Formula; Symmetry; Method; Result
ordered Cd0.6Zn0.4Te; #44; Stillinger-Weber (force field); "unit-cell volume 632.3 Å³; number of atoms in the cell 20; volume per atom 31.62 Å³"
Os2ZrSi; #225; GGA-PBE; "unit cell volume (16 atoms) 244.6 Å³; volume per atom 15.29 Å³"
Hf2MoPd; #123; r²SCAN; "cell volume (4 atoms) 72.27 Å³; volume per atom 18.07 Å³"
NaPd; #221; GGA-PBE; "unit cell volume 37.32 Å³; number of atoms in the cell 2; volume per atom 18.66 Å³"
AgZn2GaSe4; #6; vdW-DF-C09; "unit cell volume (8 atoms) 194.3 Å³; volume per atom 24.29 Å³"
Ca3CdS4; #47; HSE; "volume of the conventional unit cell 179.9 Å³; number of atoms in the cell 8; volume per atom 22.49 Å³"
CsI2; #12; CAM-B3LYP; "cell volume 747.1 Å³; number of formula units Z 4; volume per atom 62.26 Å³"
orthorhombic disilver sulfate; #70; GGA-PBEsol; unit cell volume (56 atoms) 754.6 Å³